GaSe2 (space group P-1, #2) was studied in r²SCAN+rVV10, where its elastic constant (C24) equals 13.4 GPa, its elastic constant (C25) equals 5.3 GPa, its elastic constant (C26) equals 8.2 GPa, its elastic constant (C34) equals 15.7 GPa, its elastic constant (C35) equals 15.6 GPa and its elastic constant (C36) equals 2.0 GPa. PdRhLa (space group Imma, #74) was studied in r2SCAN meta-GGA, where its wavelength (dip in reflectance) equals 490 nm and its reflectance (dip in reflectance) equals 51 %. Within r²SCAN+rVV10, Ac2SI2 (space group R-3m, #166) is found to have a band centre from the Fermi level (filled shells, I 5p) of -4.43 eV. Within r²SCAN+U, TiLiO2 (space group P-1, #2) is found to have a bulk modulus of 114 GPa. Within HSE06+SOC, holes in HfBi2CaO6 (space group R3, #146) (remark: The holes are so heavy that they may hop rather than move in bands, which the calculation assumes) is found to have a Seebeck coefficient at 900 K (doping 1e+18 per cm³) of 838 μV/K, a Seebeck coefficient at 900 K (doping 1e+19 per cm³) of 640 μV/K, a Seebeck coefficient at 900 K (doping 1e+20 per cm³) of 441 μV/K and a Seebeck coefficient at 900 K (doping 1e+21 per cm³) of 243 μV/K. Cu2LaMg (space group P63/mmc, #194) was studied in HISS, where its density of states within about 0.4 eV of the Fermi level equals 0.581 states/eV per atom. Within r²SCAN+rVV10 with HSE06 band edges, interstitial H in GeP2 (space group Pbam) (in the growth that favours it most) (remark: further charges may be stable) is found to have a formation energy with Fermi level in mid gap of 1.17 eV. TiIr (space group Amm2) was studied in r2SCAN meta-GGA, where its plasma frequency equals 3.85 eV, its rms Fermi velocity equals 3.12 ×10⁵ m/s, its resistivity times mean free path equals 11.5 ×10⁻¹⁶ Ω m², its lowest plasma frequency equals 3.26 eV, its highest plasma frequency equals 4.23 eV and its resistivity times mean free path along best axis equals 10.1 ×10⁻¹⁶ Ω m². Be2Si2AsP3 (space group C2) was studied in r2SCAN meta-GGA, where its rms displacement along one axis at 298 K (Be) equals 0.086 Å, its rms displacement along one axis at 298 K (Si) equals 0.072 Å, its rms displacement along one axis at 298 K (As) equals 0.071 Å and its rms displacement along one axis at 298 K (P) equals 0.072 Å. MgTe (space group P42/mnm) (+1% uniaxial strain along [100]) was studied in TASK, where its onset of strong absorption (10 per μm) equals 5.333 eV, its reflectance at 589 nm equals 11.40 %, its refractive index at 589 nm equals 2.020, its extinction coefficient at 589 nm equals 0.000, its refractive index at 193 nm equals 2.862 and its extinction coefficient at 193 nm equals 1.852. Sc6PSe3S2 (space group C2/m, #12) was studied in r2SCAN meta-GGA, where its states at the Fermi level equals 0.44 per eV per atom. Within HSE06 hybrid DFT, Ge on Si's site next to interstitial C in 4H-SiC (space group P63mc) is found to have a binding energy (positive if they attract) (Ge_Si(0) + C_i(+2) → Ge_Si–C_i(+2)) of -0.10 eV, a binding energy (positive if they attract) (Ge_Si(0) + C_i(+1) → Ge_Si–C_i(+1)) of -0.18 eV, a binding energy (positive if they attract) (Ge_Si(0) + C_i(0) → Ge_Si–C_i(0)) of -0.28 eV, a binding energy (positive if they attract) (Ge_Si(0) + C_i(-1) → Ge_Si–C_i(-1)) of -0.13 eV and a binding energy (positive if they attract) (Ge_Si(0) + C_i(-2) → Ge_Si–C_i(-2)) of -0.20 eV. SnGaBaH (space group P3m1, #156) (calculated at 300 K) was studied in r2SCAN meta-GGA, where its lattice thermal conductivity equals 7.4 W/(m K), its isotopically pure lattice thermal conductivity equals 7.6 W/(m K), its lattice thermal conductivity in 100 nm grains equals 5.2 W/(m K), its lattice thermal diffusivity equals 5.4 mm²/s, its isochoric heat capacity equals 1.36 MJ/(m³ K) and its heat capacity weighted anharmonic linewidth percent of frequency equals 0.80. Within r²SCAN+U, Fr3PuF7 (space group Cm) is found to have a net moment of 0.36 μB per atom. Within r2SCAN meta-GGA, the In4Zr5Hf (110) surface (space group P4/mmm, #123) (6.6 Å thick) is found to have a theoretical band gap of 0.00 eV. Within r2SCAN meta-GGA, Mg5AgS6 (space group C2/m, #12) is found to have a plasma frequency of 1.64 eV, a rms Fermi velocity of 2.25 ×10⁵ m/s, a resistivity times mean free path of 45.1 ×10⁻¹⁶ Ω m², a lowest plasma frequency of 0.74 eV, a highest plasma frequency of 2.32 eV and a resistivity times mean free path along best axis of 25.0 ×10⁻¹⁶ Ω m².